AlCdAsSe (R3m, #160) was studied in r2SCAN+rVV10, where its one-dimensional r.m.s. amplitude of vibration of cadmium atoms at 0 K equals 0.046 angstrom, its one-dimensional r.m.s. amplitude of vibration of aluminum atoms at 0 K equals 0.053 angstrom, its one-dimensional r.m.s. amplitude of vibration of arsenic atoms at 0 K equals 0.042 angstrom and its one-dimensional r.m.s. amplitude of vibration of selenium atoms at 0 K equals 0.044 angstrom. Within DFT-r2SCAN, CuFe2Ge2 (Pmma, #51) is found to have a one-dimensional r.m.s. amplitude of vibration of iron atoms at 0 K of 0.040 angstrom, a one-dimensional r.m.s. amplitude of vibration of copper atoms at 0 K of 0.046 angstrom and a one-dimensional r.m.s. amplitude of vibration of germanium atoms at 0 K of 0.041 angstrom. Within r2SCAN+U, 1T-MnLi2O2 is found to have a one-dimensional r.m.s. amplitude of vibration of lithium atoms at 0 K of 0.075 angstrom, a one-dimensional r.m.s. amplitude of vibration of manganese atoms at 0 K of 0.045 angstrom and a one-dimensional r.m.s. amplitude of vibration of oxygen atoms at 0 K of 0.057 angstrom. Within DFT-r2SCAN, Ag2ScGaS4 (I-4) is found to have a one-dimensional r.m.s. amplitude of vibration of silver atoms at 0 K of 0.058 angstrom, a one-dimensional r.m.s. amplitude of vibration of scandium atoms at 0 K of 0.051 angstrom, a one-dimensional r.m.s. amplitude of vibration of gallium atoms at 0 K of 0.047 angstrom and a one-dimensional r.m.s. amplitude of vibration of sulfur atoms at 0 K of 0.056 angstrom. HfZnN2 (P3m1, #156) was studied in DFT-r2SCAN, where its one-dimensional r.m.s. amplitude of vibration of zinc atoms at 0 K equals 0.043 angstrom, its one-dimensional r.m.s. amplitude of vibration of hafnium atoms at 0 K equals 0.028 angstrom and its one-dimensional r.m.s. amplitude of vibration of nitrogen atoms at 0 K equals 0.051 angstrom. CaBaGe (P4/nmm, #129) was studied in DFT-r2SCAN, where its one-dimensional r.m.s. amplitude of vibration of barium atoms at 0 K equals 0.048 angstrom, its one-dimensional r.m.s. amplitude of vibration of calcium atoms at 0 K equals 0.054 angstrom and its one-dimensional r.m.s. amplitude of vibration of germanium atoms at 0 K equals 0.048 angstrom. Within r2SCAN+rVV10, CdMg3Te4 (P-4m2, #115) is found to have a one-dimensional r.m.s. amplitude of vibration of magnesium atoms at 0 K of 0.064 angstrom, a one-dimensional r.m.s. amplitude of vibration of cadmium atoms at 0 K of 0.049 angstrom and a one-dimensional r.m.s. amplitude of vibration of tellurium atoms at 0 K of 0.044 angstrom. α-MnS was studied in DFT-r2SCAN, where its one-dimensional r.m.s. amplitude of vibration of manganese atoms at 0 K equals 0.052 angstrom and its one-dimensional r.m.s. amplitude of vibration of sulfur atoms at 0 K equals 0.052 angstrom. In2TiMg (P4/mmm, #123) was studied in DFT-r2SCAN, where its one-dimensional r.m.s. amplitude of vibration of magnesium atoms at 0 K equals 0.058 angstrom, its one-dimensional r.m.s. amplitude of vibration of titanium atoms at 0 K equals 0.047 angstrom and its one-dimensional r.m.s. amplitude of vibration of indium atoms at 0 K equals 0.038 angstrom. Within DFT-r2SCAN, Ta3LiO8 (C2/c, #15) is found to have a one-dimensional r.m.s. amplitude of vibration of lithium atoms at 0 K of 0.100 angstrom, a one-dimensional r.m.s. amplitude of vibration of tantalum atoms at 0 K of 0.028 angstrom and a one-dimensional r.m.s. amplitude of vibration of oxygen atoms at 0 K of 0.054 angstrom. ZnNaF3 (Pnma, #62) was studied in DFT-r2SCAN, where its one-dimensional r.m.s. amplitude of vibration of sodium atoms at 0 K equals 0.069 angstrom, its one-dimensional r.m.s. amplitude of vibration of zinc atoms at 0 K equals 0.042 angstrom and its one-dimensional r.m.s. amplitude of vibration of fluorine atoms at 0 K equals 0.066 angstrom. Within DFT-r2SCAN, Nb2Se (C2/m, #12) is found to have a one-dimensional r.m.s. amplitude of vibration of niobium atoms at 0 K of 0.035 angstrom and a one-dimensional r.m.s. amplitude of vibration of selenium atoms at 0 K of 0.038 angstrom. Within r2SCAN+rVV10, Li2CeBr6 (P-31m) is found to have a one-dimensional r.m.s. amplitude of vibration of lithium atoms at 0 K of 0.112 angstrom, a one-dimensional r.m.s. amplitude of vibration of cerium atoms at 0 K of 0.041 angstrom and a one-dimensional r.m.s. amplitude of vibration of bromine atoms at 0 K of 0.054 angstrom. Within r2SCAN+U, MnCaO3 (Pnma, #62) is found to have a one-dimensional r.m.s. amplitude of vibration of calcium atoms at 0 K of 0.046 angstrom, a one-dimensional r.m.s. amplitude of vibration of manganese atoms at 0 K of 0.034 angstrom and a one-dimensional r.m.s. amplitude of vibration of oxygen atoms at 0 K of 0.055 angstrom. La3TeO9B (P63, #173) was studied in DFT-r2SCAN, where its one-dimensional r.m.s. amplitude of vibration of lanthanum atoms at 0 K equals 0.033 angstrom, its one-dimensional r.m.s. amplitude of vibration of boron atoms at 0 K equals 0.052 angstrom, its one-dimensional r.m.s. amplitude of vibration of tellurium atoms at 0 K equals 0.029 angstrom and its one-dimensional r.m.s. amplitude of vibration of oxygen atoms at 0 K equals 0.059 angstrom. Within r2SCAN+rVV10, Hg2SiTe4 (I-4, #82) is found to have a one-dimensional r.m.s. amplitude of vibration of mercury atoms at 0 K of 0.045 angstrom, a one-dimensional r.m.s. amplitude of vibration of silicon atoms at 0 K of 0.052 angstrom and a one-dimensional r.m.s. amplitude of vibration of tellurium atoms at 0 K of 0.041 angstrom.